Calculated properties

Task: estimate the DFT-PBEsol result for ScGaN2 in Fd-3m.
Answer: cell volume V 657.9 Å³ and number of formula units Z 16

Q: What does DFT-PBEsol give for ZrTaO4 in I41md?
A: The volume of the conventional unit cell (Z = 4) is 293.9 Å³ and the volume per atom is 12.25 Å³.